{"compound": "Pb3SbCl3", "space_group": "P21/m", "method": "r2SCAN+rVV10", "Pb 6s orbital occupancy per atom": 1.9, "barycentre of the filled part of the Pb 6s band referenced to the valence band edge E_v [eV]": -7.89, "Pb 6p orbital occupancy per atom": 1.5, "Sb 5s orbital occupancy per atom": 1.6, "barycentre of the filled part of the Sb 5s band referenced to the valence band edge E_v [eV]": -8.78, "Sb 5p orbital occupancy per atom": 3.7}
{"compound": "Ta3Mo2Os intermetallic", "space_group": "Cmmm", "method": "r2SCAN+DMFT at 600 K with a fixed double counting", "magnetic-ion contribution to the states at the poorer edge of the DMFT gap (0 if there is no gap or a wide band sets it) [%]": 0.00}
{"compound": "Cs2Sn3Sb2S10", "space_group": "P2_1/c", "method": "r2SCAN+rVV10", "bulk modulus divided by modulus of rigidity": 1.51, "longitudinal sound velocity [km/s]": 2.84, "speed of sound (transverse waves) [km/s]": 1.69, "average sound velocity [km/s]": 1.87, "characteristic Debye temperature Θ [K]": 181, "lower limit of lattice thermal conductivity [W/m-K]": 0.37}
{"compound": "sodium strontium neptunium oxide (Na2Sr3NpO6)", "space_group": "C2/m", "method": "r²SCAN", "unsigned on-site spin magnetic moment (Np, w/ SOC) [μ_B]": 2.49}